crystal  symmetry  theory  result
Zr<sub>2</sub>MgAs<sub>2</sub>  P4/mbm, no. 127  r²SCAN  plasma energy ħω_p 1.28 eV; RMS Fermi velocity 2.32 ×10⁵ m/s; ρλ 80.6 ×10⁻¹⁶ Ω m²
MgTiRhAl  F-43m  GGA-PBEsol  effective mass of electrons 1.33 m₀